Calculated properties

| Formula | Symmetry | Method | Result |
|---|---|---|---|
| Sc5Al2Te2 | Cmce | r2SCAN meta-GGA | field gradient Vzz (Al) 0.88 ×10²¹ V/m²; field gradient's asymmetry (Al) 0.30; quadrupole coupling size (Al) 3.10 MHz; highest NQR line (Al) 0.915 MHz; field gradient Vzz (Te) -3.89 ×10²¹ V/m²; field gradient's asymmetry (Te) 0.63 |
| sodium calcium bismuth chloride NaCa2BiCl8 | P2/m | r2SCAN+rVV10 | field gradient Vzz (Na) -0.46 ×10²¹ V/m²; field gradient's asymmetry (Na) 0.72; quadrupole coupling size (Na) 1.14 MHz; highest NQR line (Na) 0.620 MHz; field gradient Vzz (Ca) -0.84 ×10²¹ V/m²; field gradient's asymmetry (Ca) 0.24 |
| C16H38I2N4O2 | P-1 | r2SCAN+rVV10 | field gradient Vzz (O) -14.7 ×10²¹ V/m²; field gradient's asymmetry (O) 0.78; quadrupole coupling size (O) 9.11 MHz; highest NQR line (O) 2.50 MHz; field gradient Vzz (I) -5.92 ×10²¹ V/m²; field gradient's asymmetry (I) 0.66 |
| ScFe4Sn | F-43m | r2SCAN meta-GGA | field gradient Vzz (Sc) 0.00 ×10²¹ V/m²; field gradient Vzz (Fe) -9.20 ×10²¹ V/m²; field gradient's asymmetry (Fe) 0.00; field gradient Vzz (Sn) 0.00 ×10²¹ V/m² |
| NaTlReCl6 | P-31c | r2SCAN+rVV10 | field gradient Vzz (Na) 0.39 ×10²¹ V/m²; field gradient's asymmetry (Na) 0.01; quadrupole coupling size (Na) 0.970 MHz; highest NQR line (Na) 0.485 MHz; field gradient Vzz (Tl) -1.82 ×10²¹ V/m²; field gradient's asymmetry (Tl) 0.07 |
| Ca-Rh-Zn-Ga compound Ca2Rh4ZnGa3 | P-4m2 | r2SCAN meta-GGA | field gradient Vzz (Ca) -0.16 ×10²¹ V/m²; field gradient's asymmetry (Ca) 0.64; quadrupole coupling size (Ca) 0.154 MHz; highest NQR line (Ca) 0.031 MHz; field gradient Vzz (Zn) 0.93 ×10²¹ V/m²; field gradient's asymmetry (Zn) 0.00 |
| CaNiGe2Si | I4mm | r2SCAN meta-GGA | field gradient Vzz (Ca) 1.08 ×10²¹ V/m²; field gradient's asymmetry (Ca) 0.00; quadrupole coupling size (Ca) 1.06 MHz; highest NQR line (Ca) 0.228 MHz; field gradient Vzz (Ni) -1.91 ×10²¹ V/m²; field gradient's asymmetry (Ni) 0.00 |
| cesium thallium titanium oxide CsTlTiO3 | Cmcm | r2SCAN meta-GGA | field gradient Vzz (Ti) 0.71 ×10²¹ V/m²; field gradient's asymmetry (Ti) 0.63; quadrupole coupling size (Ti) 4.24 MHz; highest NQR line (Ti) 0.871 MHz |
| rubidium lithium aluminum hydride Rb2LiAlH6 | P-3m1 | r2SCAN meta-GGA | field gradient Vzz (Rb) 2.26 ×10²¹ V/m²; field gradient's asymmetry (Rb) 0.00; quadrupole coupling size (Rb) 7.28 MHz; highest NQR line (Rb) 3.64 MHz; field gradient Vzz (Li) 0.017 ×10²¹ V/m²; field gradient's asymmetry (Li) 0.00 |
| SbAs3 | R-3m | r2SCAN+rVV10 | field gradient Vzz (Sb) -3.99 ×10²¹ V/m²; field gradient's asymmetry (Sb) 0.00; quadrupole coupling size (Sb) 52.4 MHz; highest NQR line (Sb) 15.7 MHz; field gradient Vzz (As) -6.42 ×10²¹ V/m²; field gradient's asymmetry (As) 0.80 |
| Ba-La-In compound Ba5LaIn6 | Immm | r2SCAN meta-GGA | field gradient Vzz (La) 9.04 ×10²¹ V/m²; field gradient's asymmetry (La) 0.80; quadrupole coupling size (La) 45.0 MHz; highest NQR line (La) 8.99 MHz |
| sodium actinium bismuth selenide Na3AcBi2Se6 | C2/m | r2SCAN+rVV10 | field gradient Vzz (Bi) -0.60 ×10²¹ V/m²; field gradient's asymmetry (Bi) 0.99; quadrupole coupling size (Bi) 6.10 MHz; highest NQR line (Bi) 0.931 MHz; field gradient Vzz (Ac) 7.15 ×10²¹ V/m²; field gradient's asymmetry (Ac) 0.27 |